LaIrTe in Pnma, non-spin-polarized; r2SCAN; shear modulus 27.5 GPa; Young's modulus 75.2 GPa
Heusler Cu2HfAl in Fm-3m; r2SCAN; shear modulus 59 GPa; Young's modulus 155 GPa
Na2AgCl3 in I4/mmm; r2SCAN; shear modulus 14.6 GPa; Young's modulus 38 GPa
Na2InReO6 in P21/c; r2SCAN; shear modulus 70 GPa; Young's modulus 175 GPa
VWB2 in Amm2; PBE; shear modulus 217 GPa; Young's modulus 528 GPa
TbCuSn in P63mc; r2SCAN; shear modulus 58 GPa; Young's modulus 142 GPa
La2Zr3SnSi3 in P21; r2SCAN; shear modulus 58 GPa; Young's modulus 144 GPa
RbBiIn2O6 in P63/m; r2SCAN; shear modulus 23 GPa; Young's modulus 60 GPa
ReCoOs in Ama2, non-spin-polarized; r2SCAN; shear modulus 187 GPa; Young's modulus 481 GPa
PbPd2O2 in C2/c, non-spin-polarized; r2SCAN; shear modulus 27 GPa; Young's modulus 72 GPa
Rb2GeF6 in P-3m1; r2SCAN+rVV10; shear modulus 19 GPa; Young's modulus 47 GPa
CaFe2As2 in I4/mmm; r2SCAN; shear modulus 23 GPa; Young's modulus 62 GPa